compound & space group & method & remark & magnetic moment per formula unit [μB] \\
\hline
TiTe & P4/nmm & r²SCAN & the magnetic order is undecided & 2.0 \\
CaLu2Se4 & R-3m & HSE06+D3 & - & 0.00 \\
Cs4SeCl2 & I4_1/amd & r2SCAN+rVV10 & - & 0.00 \\
NbOI2 & C2 & r2SCAN+rVV10 & - & 0.00 \\
L10 FeNi & P4/mmm & LAK & - & 3.69 \\
Ba4Nb2O9 & P6_3/m & r²SCAN & - & 0.00 \\
TlSnF3 & R3m & r2SCAN+rVV10 & - & 0.00 \\
CaY4O6 & Cmcm & r²SCAN & - & 0.00 \\
Fe6Zn2BN & P4/mmm & HSE06 & another spin order may be lower & 15.25 \\
Ag2BeSiSe2S2 & C2 & r2SCAN+rVV10 & - & 0.00 \\
ScOBr & P4/nmm & r2SCAN+D4 & - & 0.00 \\
CrTl & Fd-3m & r²SCAN & - & 0.00 \\
Ir3Sb3Te8 & Cmcm & r²SCAN & - & 0.00 \\
Li2PtO4H4(OH)2 & C2 & r2SCAN+rVV10 & - & 0.00 \\
CaAg2SnS4 & I-42m & r2SCAN+rVV10 & - & 0.00 \\
CrPd3Pt4 & I4/mmm & r²SCAN & - & 3.8 \\
NaIn2PuBr6 & R3 & r2SCAN+U & - & 5.0 \\
ScAl(BO3)2 & R-3 & r²SCAN & - & 0.00 \\
Sr2SnRuO6 & C2/m & r²SCAN & another spin order may be lower & 2.0 \\
Tl2PtS2 & Cmc2_1 & r2SCAN+rVV10 & - & 0.00 \\
Ba2FeGaF9 & P21 & r²SCAN & another spin order may be lower & 4.00 \\
WMoO6 & P21 & r2SCAN+rVV10 & - & 0.00 \\
CeMnCuGe2 & I-4m2 & LDA & another spin order may be lower & 3.49 \\
NaAm3TaO6 & R-3c & r²SCAN & - & 0.00 \\